Calculated properties

- ThBiTe in P4/nmm: r2SCAN+rVV10 net magnetic moment 0.00 μB per formula unit
- Nb3Pt in Fm-3m: DFT-r2SCAN net magnetic moment 0.00 μB per formula unit
- Co2CaAs2 in I4/mmm: DFT-r2SCAN net magnetic moment 1.65 μB per formula unit
- Rh2CsSb2 in I4/mmm: DFT-r2SCAN net magnetic moment 0.00 μB per formula unit
- RhBaSeO6 in P312: DFT-r2SCAN (remark: another spin order may be lower) net magnetic moment 1.00 μB per formula unit
- VTiO4 in P21/m: DFT-PBE net magnetic moment 1.00 μB per formula unit
- Pt4Na3Ge4 in I-43m: DFT-r2SCAN net magnetic moment 0.00 μB per formula unit
- SnGaBaH in P3m1: DFT-r2SCAN net magnetic moment 0.00 μB per formula unit
- PdCo4Sc in P-6m2: DFT-r2SCAN net magnetic moment 6.63 μB per formula unit
- SnSb2Te3 in P3m1: r2SCAN+rVV10 net magnetic moment 0.00 μB per formula unit
- MnCoNi2 in F-43m: DFT-PBEsol (remark: another spin order may be lower) net magnetic moment 5.54 μB per formula unit
- FeAgLiF6 in C2/c: DFT-r2SCAN net magnetic moment 0.00 μB per formula unit
- LaPd3Se4 in Pm-3n: r2SCAN+rVV10 net magnetic moment 0.00 μB per formula unit
- Bi2Mg2Ba in P-3m1: r2SCAN+rVV10 net magnetic moment 0.00 μB per formula unit
- AuZnF3 in P21/c: DFT-r2SCAN (remark: the magnetic order is undecided) net magnetic moment 0.2 μB per formula unit
- AgYbAs in P-62m: DFT-r2SCAN net magnetic moment 0.00 μB per formula unit
- PtScY2C in Cmcm: DFT-r2SCAN (remark: the magnetic order is undecided) net magnetic moment 0.41 μB per formula unit
- AgMnPuO6 in P-31c: r2SCAN+U net magnetic moment 4.00 μB per formula unit
- Sn2MgBaSe6 in C2/m: DFT-r2SCAN net magnetic moment 0.00 μB per formula unit
- Y2Te4O11 in C2/c: r2SCANh net magnetic moment 0.00 μB per formula unit
- AuCsO2 in Cmcm: HSE06+D3 net magnetic moment 0.00 μB per formula unit
- Pd6Ag3Sb in P21/m: DFT-r2SCAN net magnetic moment 0.00 μB per formula unit
- rutile nickel fluoride: r2SCAN+U net magnetic moment 0.00 μB per formula unit
- B1 plutonium monosulfide: DFT-PBE net magnetic moment 5.7 μB per formula unit